Calculated properties

Task: estimate the DFT-r2SCAN result for La3Cu4In2 (C2/m).
Answer: interband ε2 (3 eV) 8.8 and interband ε2 (5 eV) 7.2

Task: estimate the r²SCAN+rVV10 result for orthorhombic Ca$_2$Au$_2$Bi (Cmmm).
Answer: interband ε2 (3 eV) 11 and interband ε2 (5 eV) 5.2

Q: What does DFT-r2SCAN give for orthorhombic Ni$_3$Cu$_3$Al$_2$ (Pmmm)?
A: The interband ε2 (0.5 eV) is 100, the interband ε2 (0.75 eV) is 66, the interband ε2 (1 eV) is 43, the interband ε2 (1.25 eV) is 34, the interband ε2 (1.5 eV) is 26 and the interband ε2 (2 eV) is 15.

Task: estimate the DFT-r2SCAN result for orthorhombic CaIrIn (Pnma).
Answer: interband ε2 (0.5 eV) 34, interband ε2 (0.75 eV) 36, interband ε2 (1 eV) 32, interband ε2 (1.25 eV) 24, interband ε2 (1.5 eV) 23 and interband ε2 (2 eV) 20